First-principles data

r2SCAN with HSE06 band edges run on cubic perovskite SrGeO₃, oxygen vacancy, at the defect's most favorable μ limit (remark: further charges may be stable; The perfect crystal gains by a distortion that a defect or a carrier set off in another calculation, so it is probably unstable at 0 K, and these numbers are for the undistorted form) finished: formation energy (E_F = E_g/2) = -1.35 eV